Q: What does r²SCAN give for Sc5Al2Sn (space group I4/mcm)?
A: The unscreened plasma energy of free electrons is 1.92 eV, the least unscreened plasma energy over polarisations is 1.80 eV, the lowest plasmon is 14.01 eV, the plasmonic quality −ε1/ε2 at 633 nm is 0.21, the sunlight absorbed by an opaque piece is 45 % and the daylight through a 10 nm film is 37 %.

Task: estimate the r2SCAN with HSE06 band edges result for C on O's site in CdGaON (space group Pca21) (in equilibrium with the phases into which the crystal would decompose) (remark: further charges may be stable).
Answer: formation energy with Fermi level in mid gap 3.24 eV

Task: estimate the r2SCAN+D3(BJ)-ATM result for SrCaSnO4 (space group Pmc2_1).
Answer: mean electronic relative permittivity 3.675 and long-wavelength refractive index (mean over directions) 1.917

Q: What does PBEsol give for Mg2NiCu (space group Fm-3m)?
A: The formation energy is -0.1 eV per atom.

Q: What does r2SCAN with HSE06 band edges give for Sr vacancy in Ba5SrO6 (space group C2/m) (remark: further charges may be stable)?
A: The zero phonon line (electron capture at charge -1) is 3.01 eV.

Q: What does HSE06+D3(BJ) give for C12Cl8N4Se2 (space group C2/m) (remark: doubtful: a missing or small moment may come from starting with too little spin, or none)?
A: The computed smallest direct gap is 0.520 eV.

Task: estimate the r²SCAN result for AlVO4 (space group P2/c).
Answer: mean Bader basin volume (Al) 3.2 Å³, mean Bader basin volume (V) 6.2 Å³ and mean Bader basin volume (O) 11.3 Å³

Task: estimate the r2SCAN+rVV10 result for La6IrS5 (space group C2/m).
Answer: width of hyperbolic range 0.00 eV and mean interband ε2 from 800 to 2500 nm 26

Q: What does r2SCAN with HSE06 band edges give for antisite La on the Ba sublattice (La_Ba) in Ba2LaTaO6 (space group P2_1/c) (remark: further charges may be stable)?
A: The unpaired electrons (charge +1) is 0.00 and the unpaired electrons (charge 0) is 1.

Task: estimate the r²SCAN result for LaGaTcO5 (space group Pbam).
Answer: largest atomic moment 1.19 μB, magnetisation 0.00 T and lead of parallel spins over the best other order -216 meV per magnetic atom

Task: estimate the HSE06+D3 result for a two-dimensional crystal of LaH2I (space group P-3m1) (1L).
Answer: cleavage energy 0.2 J/m²

Q: What does PET-OMat-S (machine-learned potential) give for Co2ZnSn (space group Fm-3m) (+2.4% biaxial strain in the (110) plane) (remark: without LO-TO splitting)?
A: The highest zone-center phonon is 220 cm⁻¹.